At the DFT (r2SCAN) level, tetragonal Cr₅Ge₃ (I4/mcm) shows a V(300 K) of 14.98 Å^3/atom, a density at room temperature of 6.62 g cm⁻³, a static bulk modulus of 81 GPa, an inverse compressibility at 0 K of 80 GPa, an inverse compressibility at room temperature of 77 GPa and a constant-pressure heat capacity at room temperature of 196.8 J/(mol K).

At the DFT (r2SCAN) level, tetragonal SnNi₂Y₅ (I4/mcm) shows an E_above_hull of 34 meV atom⁻¹, an energy of cohesion of 4.60 eV per atom, an electronic DOS g(E_F) of 0.91 per eV per atom, a γ_bare of 17.12 mJ/(mol K²), a crystal density of 5.73 g cm⁻³ and a formation energy E_f calculated with spin–orbit coupling (SOC) of -0.459 eV per atom.

According to DFT (r2SCAN), hexagonal Pb₃FeLa₅ (P6₃/mcm) has an E_above_hull of 142 meV atom⁻¹, an energy of cohesion of 4.17 eV per atom, an electronic DOS g(E_F) of 0.43 per eV per atom, a γ_bare of 9.18 mJ/(mol K²), a crystal density of 7.79 g cm⁻³ and a formation energy E_f calculated with spin–orbit coupling (SOC) of -0.546 eV per atom.

At the DFT (r2SCAN) level, Zr2Co3 (Immm) shows an E_above_hull of 100 meV atom⁻¹, an energy of cohesion of 5.29 eV per atom, an electronic DOS g(E_F) of 0.90 per eV per atom, a γ_bare of 10.60 mJ/(mol K²) and a crystal density of 7.74 g cm⁻³.